Calculated properties

## orthorhombic Y2TiO5 (Pnma), missing oxygen atom, direct coordinates 0.27 0.25 0.38, Wyckoff symbol 4c
r2SCAN with HSE06 band edges results
remark: further charges may be stable
unpaired electrons (charge +2): 0.00
unpaired electrons (charge +1): 1
unpaired electrons (charge 0): 0.00